First-principles data

AgCu2AuSn2 (No. 107) | DFT (PBEsol) | unit cell volume: 213.2 Å³ | number of atoms in the cell: 12 | volume per atom: 17.77 Å³
Ti2AlO (No. 194) | r2SCAN+rVV10 | conventional cell volume: 101.8 Å³ | number of formula units Z: 2
ZnSn (No. 119) | optB88-vdW | unit cell volume (4 atoms): 93.72 Å³
Ba4Sr2Se3Te3 (No. 2) | DFT (PBEsol) | unit-cell volume: 438.0 Å³ | number of atoms in the cell: 12 | volume per atom: 36.50 Å³
ordered Ge0.5Si0.5O2 (No. 65) | PBE+D3(BJ) | unit cell volume (12 atoms): 104.6 Å³ | volume per atom: 8.717 Å³
BaThO3 (R-3) | r2SCAN+rVV10 | conventional cell volume (hexagonal axes, Z = 6): 576.0 Å³ | volume per atom: 19.20 Å³
Cs2PtHg (Cmcm) | DFT (PBE) | volume of the unit cell (Z = 4): 627.7 Å³ | volume per atom: 39.23 Å³
CsCl-type LaAg | revPBE+D3(BJ) | cell volume: 52.78 Å³ | number of formula units Z: 1
Mo3Ru (Fm-3m) | RPBE | unit cell volume: 249.0 Å³ | number of atoms in the cell: 16
Sn2WSiO8 (No. 160) | DFT (PBEsol) | unit cell volume (hexagonal axes, 36 atoms): 956.7 Å³
K3Y2UTe6 (C2/m) | r2SCAN+rVV10 | volume of the conventional unit cell: 856.6 Å³ | number of formula units Z: 2
SbAs3 (No. 166) | r2SCAN+rVV10 | unit cell volume (hexagonal axes): 589.2 Å³ | number of formula units Z: 6
PbAs2O6 (No. 162) | revTPSS | conventional cell volume (9 atoms): 115.7 Å³
HfVSe4 (Pc) | DFT (PBEsol) | volume of the conventional unit cell (Z = 2): 253.1 Å³
TlPd2S3 (P-3m1) | r2SCAN+rVV10 | cell volume V (12 atoms): 249.1 Å³
WGeSiO6 (P2) | CHGNet 0.3.0 (machine-learned potential) (remark: doubtful: it relaxed to a cell whose proportions differ from the given one's by over 8%) | unit cell volume (Z = 1): 158.8 Å³
Nb2IrCu (No. 123) | WC | cell volume V (4 atoms): 60.90 Å³ | volume per atom: 15.22 Å³
KTiTe2 (No. 166) | r2SCAN+rVV10 | volume of the conventional unit cell (hexagonal axes): 356.5 Å³ | number of formula units Z: 3
ZrAl2Ga (No. 139) | PET-OMAD-S (machine-learned potential) | cell volume (Z = 2): 137.7 Å³
MgCdZn4O6 (No. 143) | r2SCAN meta-GGA | unit cell volume (12 atoms): 150.3 Å³
RuGa2 (No. 123) | MACE-MPA-0 (machine-learned potential) | unit cell volume: 50.18 Å³ | number of formula units Z: 1
BaMgTl (No. 129) | r2SCAN meta-GGA | unit cell volume (Z = 2): 205.3 Å³
CoP2O6 (C2/c) | r2SCAN+U | unit cell volume: 858.2 Å³ | number of formula units Z: 8
ordered Ba0.5Sr0.5Cl2 (No. 123) | PET-MAD-S 1.6 (machine-learned potential) | volume of the conventional unit cell (6 atoms): 183.9 Å³